Simulation summary

With GGA-PBEsol, we obtain for CrRh₄CuAl₂ (P4/mmm, tetragonal) a density of states within about 0.2 eV of the Fermi level of 0.517 states/eV per atom, a spin polarisation near the Fermi level of 52.03 %, a largest spin moment on one atom of 2.253 μB, a magnetocrystalline anisotropy (positive for an easy axis) of -0.049 meV/atom, a magnetocrystalline anisotropy per volume (positive for an easy axis) of -0.598 MJ/m³ and an orbital moment of the most magnetic element of -0.004 μB. With r2SCAN+rVV10, we obtain for EuCl3 (P21/m) (at 300 K) a frequency below which heat is carried in 100 nm grains (50%) of 47 cm-1 and a frequency below which heat is carried in 100 nm grains (90%) of 168 cm-1. With r2SCAN+rVV10, we obtain for Y₆Bi₅Te (C2/m, monoclinic) a band centre from the Fermi level (filled shells, Te 5s) of -12.57 eV, an electrons per atom (filled shells, Te 5p) of 4.6 and a band centre from the Fermi level (filled shells, Te 5p) of -4.24 eV. Calculations on rhombohedral BaTiO₃(112̄0) with an AgLaOS(001) overlayer with r2SCAN+rVV10 yield a work of separation of 0.755 J/m², a shortest distance across of 2.22 Å and an interface dipole of 0.191 eV. Calculations on ordered ZnTe₀.₈Se₀.₂ (I4̄, tetragonal) with r2SCAN+rVV10 yield a shear modulus of 26 GPa and a Young's modulus of 67 GPa. Calculations on hole carriers in Ag₃TaS₄ (P4̄3m, cubic) with r2SCAN with spin–orbit coupling yield a highest power factor over relaxation time (300 K) of 16 ×10¹⁰ W/(m K² s), a highest power factor over relaxation time (600 K) of 40 ×10¹⁰ W/(m K² s) and a highest power factor over relaxation time (900 K) of 58 ×10¹⁰ W/(m K² s). With r²SCAN, we obtain for a neutral oxygen vacancy (VO) in Rb₂Cu(H₂P₂O₇)₂·2H₂O (P1̄, triclinic) (Wyckoff 2i, x = 0.06, y = 0.21, z = 0.74, oxygen-rich growth) a unrelaxed formation energy of 6.44 eV and a change of net moment of 0.0 μB. Calculations on ordered KI₀.₅Cl₀.₅ (R3̄m, rhombohedral) with r2SCAN+rVV10 shifted to the HSE06 gap yield a refractive index at long wavelengths of 1.66, an electronic permittivity of 2.75, a refractive index at 589 nm of 1.69, a birefringence at long wavelengths of 0.007, a birefringence at 589 nm of 0.008 and a Abbe number of 33. Calculations on CsS(011) deposited on CuAlS₂(101) with r2SCAN+rVV10 with HSE06 band edges yield a valence offset (film less substrate) of -0.82 eV and a conduction offset (film less substrate) of -1.26 eV. Calculations on BaYInO₄ (P2₁/c, monoclinic) with r²SCAN yield a shear modulus of 53.9 GPa, a Young's modulus of 142 GPa, a Poisson ratio of 0.31, a density of 6.26 g/cm³, a hydrostatic bulk modulus of 125 GPa and a universal anisotropy index of 0.32. In the lab, In2O3 (cubic, Ia-3) shows a band gap of 2.8 eV (direct). Calculations on diindium trioxide (In₂O₃) (R3̄, rhombohedral) with rev-vdW-DF2 yield a calculated band gap of 1.2 eV. With r²SCAN, we obtain for PbHgS₂ (I4̄2d, tetragonal) (remark: doubtful) a hole mass (harmonic mean over directions) of 3.369 m_e. With r2SCAN+rVV10, we obtain for NdPdScTe₃ (P2₁/m, monoclinic) a sunlight absorbed by an opaque piece of 60 %, a daylight through a 10 nm film of 28 %, a width of hyperbolic range of 0.00 eV and a mean interband ε2 from 800 to 2500 nm of 4.9. With r²SCAN, we obtain for Ru2WO6 (Pbcn) (remark: the magnetic order is undecided) a largest atomic moment of 0.88 μB, a magnetisation of 0.25 T, a size of the spin polarisation at Fermi level of 79 % and a lead of parallel spins over the best other order of 0.0 meV per magnetic atom. Calculations on the (101̄0) face of AgCuF₆ (R3̄, rhombohedral) (6.1 Å slab) with r2SCAN+rVV10 yield a largest spin moment on one atom of 1.056 μB. Calculations on PdPtTe₃ (R3̄m, rhombohedral) with r2SCAN+rVV10 yield a bulk modulus of 64 GPa. With r²SCAN, we obtain for Mg₃WO₆ (R3̄, rhombohedral) an elastic constant (C15) of 26.0 GPa. With r2SCAN+rVV10, we obtain for a neutral copper vacancy (VCu) in Cu₂InAlTe₄ (I4̄, tetragonal) (in the copper-rich limit) a defect formation energy of 0.2 eV. Calculations on La₂Mg₄NiIr (Amm2, orthorhombic) with r²SCAN yield a states at Fermi level with spin-orbit coupling of 0.62 per eV per atom and a cohesive energy with spin-orbit coupling of 3.53 eV/atom. Calculations on CaScTiPt2 (I-4m2) with r²SCAN yield a field gradient Vzz (Ca) of 1.83 ×10²¹ V/m², a field gradient's asymmetry (Ca) of 0.00, a quadrupole coupling size (Ca) of 1.80 MHz, a highest NQR line (Ca) of 0.386 MHz, a field gradient Vzz (Sc) of 3.67 ×10²¹ V/m² and a field gradient's asymmetry (Sc) of 0.00. With r²SCAN, we obtain for Mg₃B₇O₁₃F boracite (remark: signs depend on the cell's orientation) an ions' part of the Pockels coefficient (r33) of 0.67 pm/V, an ions' part of the Pockels coefficient (r51) of 0.03 pm/V, an ions' part of the Pockels coefficient (r22) of -0.09 pm/V and an ions' part of the Pockels coefficient (r13) of 0.21 pm/V. With r2SCAN+U, we obtain for CuMgGe₂O₆ (C2/c, monoclinic) a field gradient Vzz (Cu) of 20.5 ×10²¹ V/m², a field gradient's asymmetry (Cu) of 0.02, a quadrupole coupling size (Cu) of 109 MHz, a highest NQR line (Cu) of 54.5 MHz, a field gradient Vzz (Mg) of -0.87 ×10²¹ V/m² and a field gradient's asymmetry (Mg) of 0.65. Calculations on the (100) surface of LaTi2Al20 (Fd-3m) (ending in 4 Al over Al) with r²SCAN yield a work function of 4.3 eV. With r²SCAN, we obtain for CaB5O7F3 (Cmc21) (at 600 K) an isochoric heat capacity of 3.23 MJ/(m³ K). Calculations on bismuth selenide iodide (BiSeI) (Pnma, orthorhombic) with r2SCAN with spin–orbit coupling (remark: The undoped crystal's own electrons and holes change the coefficient by 10 μV/K or more up to 10¹⁸ per cm³ at 900 K, and the second set's often at heavier doping and lower temperature too. Those values hang on the gap, and on giving electrons and holes the same relaxation time. r2SCAN usually makes a gap too narrow. HSE06 gives these bands a gap of 1.39 eV) yield a undoped carriers of each sign (600 K) of 6.8e+15 per cm³ and a undoped carriers of each sign (900 K) of 4.3e+17 per cm³. Measurements on BiI (C2/m) find a formation enthalpy of -13.33 kcal/mol (298 K). With r2SCAN+D3(BJ), we obtain for BiI (Pm-3m) an energy of formation of 0.1 eV per atom. Calculations on Ti₃Ni₄Al (P4/mmm, tetragonal) with r²SCAN yield a mean Bader charge (Ti) of 1.37 e, a mean Bader charge (Ni) of -1.38 e and a mean Bader charge (Al) of 1.41 e. Calculations on Ni3GaB (P63/mmc) with r²SCAN yield a states at the Fermi level per eV per atom of its element (Ni 3d) of 0.60, a states at the Fermi level per eV per atom of its element (Ga 4s) of 0.048, a states at the Fermi level per eV per atom of its element (Ga 4p) of 0.24 and a states at the Fermi level per eV per atom of its element (B 2p) of 0.23. Calculations on spinel cadmium manganite with r2SCAN+U yield an electron mass (in the ab plane) of 0.88 m_e and an electron mass (along c) of 2.7 m_e. Calculations on NbRuCoGa (F4̄3m, cubic) (in the unit cell of NbRuCoAl) with r²SCAN yield an elastic constant C12 of 187.9 GPa, an elastic constant C44 of 112.8 GPa, a largest spin moment on one atom of 1.189 μB, a Poisson's ratio (Hill average) of 0.340, a longitudinal speed of sound in a polycrystal of 5.795 km/s and a transverse speed of sound in a polycrystal of 2.852 km/s. With r2SCAN+rVV10 with HSE06 band edges, we obtain for BeO(101̄0) deposited on LaCuO₂(011̄2) a valence offset (film less substrate) of -2.52 eV and a conduction offset (film less substrate) of 3.26 eV. Experimentally, the interface of ZnTe with CdSe has a valence band offset of 0.64 eV (in size). Calculations on F-43m CdSe(110) on F-43m ZnTe(110) with r2SCAN+rVV10 with HSE06 band edges yield a valence offset (film less substrate) of -0.82 eV.